vdW-DF3-opt2 run on tetragonal Zn2NiRh (space group P4/mmm) finished: wavenumber of the lowest-lying optical phonon at the Brillouin zone centre (negative if imaginary) = 78.14 cm⁻¹
r2SCAN+rVV10 with HSE06 band edges run on cubic CaF2(111) on a rhombohedral Sb2Te3(0001) substrate finished: valence band lineup (film measured from the substrate) = -5.27 eV, conduction band lineup (film measured from the substrate) = 4.01 eV
r2SCAN+rVV10 run on RbTlZrTe3 (space group P21/m) finished: average net Bader charge per Rb atom = 0.78 e, average net Bader charge per Tl atom = 0.45 e, average net Bader charge per Zr atom = 1.82 e, average net Bader charge per Te atom = -1.02 e
r2SCAN+rVV10 run on hexagonal YbSi2(10-11)/orthorhombic K2PtS2(011) interface (remark: this method failed a lab check: work of separation) finished: interface separation energy = 0.40 J/m²